DFT results

Formula  Theory  Remark  Effective gate work function φ_m,eff [eV]
crystalline AgNb/amorphous Al2O3, with 4.5 O/nm² at the interface  r2SCAN meta-GGA  a learned potential made the glass; this method failed its lab check  4.062
ReTi/amorphous ZrO2  r2SCAN meta-GGA  a learned potential made the glass; this method failed a lab check: effective work function on HfO₂  3.837
crystalline Nb3HfN4/amorphous Al2O3, with 4.5 O/nm² at the interface  r2SCAN meta-GGA  a learned potential made the glass; this method failed its lab check  5.227
Al3Ti/amorphous HfO2  r2SCAN meta-GGA  a learned potential made the glass; this method failed a lab check: effective work function on HfO₂  3.50
crystalline Mo3Tc/amorphous ZrO2, with 7 O/nm² at the interface  r2SCAN meta-GGA  a learned potential made the glass; this method failed its lab check  4.377
crystalline Ir3Ti on amorphous HfO2 with 4.5 O/nm² between them  r2SCAN meta-GGA  a learned potential made the glass; this method failed its lab check  4.867
crystalline Hf3WN4/amorphous HfO2, with 4.5 O/nm² at the interface  r2SCAN meta-GGA  a learned potential made the glass; this method failed its lab check  4.096
crystalline Zr3Mo/amorphous HfO2, with 2 O/nm² at the interface  r2SCAN meta-GGA  a learned potential made the glass; this method failed its lab check  3.522